Simulation summary

| formula | symmetry | case | functional | result |
|---|---|---|---|---|
| Tl2PbCu(NO2)6 | #69 | - | r²SCAN + SOC | m_orb(Cu) for M ∥ [1 0.01 0] 0.017 μB; m_orb(Cu) for M ∥ [−0.01 1 0] 0.024 μB |
| Bi2ZnV2O9(100) surface | #36 | - | HSE06, as a correction to r²SCAN+rVV10 | surface ionisation potential at the HSE06 level 8.63 eV; HSE06 electron affinity of the most stable surface 6.71 eV |
| C4H10N2O10Zn | #15 | - | r²SCAN+rVV10 | vibrational free energy at 50 K 191 meV atom⁻¹; vibrational free energy at 100 K 189 meV atom⁻¹; vibrational free energy at 200 K 182 meV atom⁻¹; vibrational free energy at 298 K 172 meV atom⁻¹; vibrational free energy at 600 K 118 meV atom⁻¹; vibrational free energy at 1000 K 7 meV atom⁻¹ |
| Rh0.5Ni1.5Ge | #62 | disordered solid solution | r2SCAN | formation energy -0.32 eV per atom |